Simulation summary

## PtTiSi (space group P-62m)
r²SCAN results
formation energy: -1.03 eV/atom

## Sn2SrCs2Se4 (space group C2/m)
r²SCAN results
formation energy: -1.26 eV/atom

## SnAs (space group P6_3/mmc)
r2SCAN+rVV10 results
formation energy: -0.06 eV/atom

## AlMo2TaB8 (space group P6/mmm)
HSE06 results
remark: doubtful: it includes the strain energy of another functional's geometry
formation energy: -0.35 eV/atom

## Li3VO4·8H2O (space group Pc)
r2SCAN+rVV10 results
formation energy: -1.44 eV/atom

## Co4CaAs12 (space group Im-3)
r²SCAN results
formation energy: -0.34 eV/atom

## SrMnSiO5 (space group C2/c)
r²SCAN results
formation energy: -2.76 eV/atom

## Hf2Se3 (space group Cc)
r2SCAN+rVV10 results
formation energy: -1.46 eV/atom

## Ni19Lu5B6 (space group P6/mmm)
r²SCAN results
formation energy: -0.49 eV/atom

## Ga3RbBr8 (space group C2/m)
r2SCAN+rVV10 results
formation energy: -1.06 eV/atom

## Sn3PdNi3 (space group Cm)
HSE06 results
formation energy: -0.23 eV/atom

## WMnSrO6 (space group P-1)
r2SCAN+U results
formation energy: -2.43 eV/atom